Computed values

[r2SCAN + spin-orbit coupling] monoclinic Cr2Ca3O8 (No. 5): orbital moments (spins along b, Cr) = -0.014 μB, orbital moments (spins along [0.01 0 1], Cr) = -0.012 μB
[r2SCAN + spin-orbit coupling] cubic FeCrSb (No. 216): orbital moments (spins along a, Cr) = -0.007 μB, orbital moments (spins along a, Fe) = 0.065 μB